Calculated properties

optPBE-vdW predicts that MgCdRh8Zn4Si2 in I4/mmm has a cell volume V of 453.3 Å³, a number of atoms in the cell of 32 and a volume per atom of 14.16 Å³.

DFT (PBEsol) gives RuFe2Ni in P4/mmm a volume of the unit cell (Z = 1) of 46.14 Å³.

vdW-DF3-opt2 predicts that dicobalt boride in I4/mcm has a cell volume V of 102.6 Å³, a number of atoms in the cell of 12 and a volume per atom of 8.550 Å³.

MACE-MPA-0 (machine-learned potential) predicts that VRuAgZn in F-43m has a unit cell volume of 232.8 Å³, a number of atoms in the cell of 16 and a volume per atom of 14.55 Å³.

r2SCAN meta-GGA predicts that FeNi3Pd6 in P21/m has a volume of the conventional unit cell of 271.6 Å³ and a number of atoms in the cell of 20.

r²SCAN+rVV10 gives Cs4AtBr3 in Cmmm a unit cell volume of 804.5 Å³ and a number of formula units Z of 2.

r²SCAN+rVV10 gives Cs3LaBi2Se6 in C2/m a unit cell volume of 822.2 Å³, a number of atoms in the cell of 24 and a volume per atom of 34.26 Å³.

PET-MAD-S 1.6 (machine-learned potential) predicts that PtCu3 in Cmmm has a cell volume V of 100.6 Å³ and a number of atoms in the cell of 8.

r2SCAN meta-GGA predicts that Ba4CaZr3O11 in Amm2 has a cell volume V (Z = 2) of 624.7 Å³.

r2SCAN meta-GGA predicts that Y2TaO5 in P42/m has a cell volume V (32 atoms) of 437.1 Å³ and a volume per atom of 13.66 Å³.

r²SCAN+rVV10 gives CsBeAs in P63/mmc a unit cell volume of 155.9 Å³ and a number of formula units Z of 2.

r²SCANh predicts that CdHg4SeTe4 in Imm2 has a conventional cell volume of 675.5 Å³, a number of formula units Z of 2 and a volume per atom of 33.78 Å³.